Calculated properties

Crystal	Space group	Method	Real part of the dielectric function at 633 nm	Imaginary part of the dielectric function at 633 nm
Heusler Co2FeGe	Fm-3m	r2SCAN	13	33
KPt2Pb2	C2/m	r2SCAN	-4.6	16
La3IrPt2Ga3	No. 189	r2SCAN	0.68	14
Ca8Mg2Au	No. 12	r2SCAN	-8.0	5.9
BaPdRuO6	P312	r2SCAN	5.7	8.0
La2CoPtC	No. 123	r2SCAN	-0.75	21
Cu2Ag5	No. 12	r2SCAN	-15	2.6
RhPd2Cu	No. 123	r2SCAN	-18	24
Remeika phase Sm3Rh4Sn13	-	r2SCAN	1.9	29
YSc4S4	No. 12	r2SCAN	-10	10
LaZrSn	P4/nmm	r2SCAN	8.1	18
Ca2In5Sn	No. 55	r2SCAN	-26	16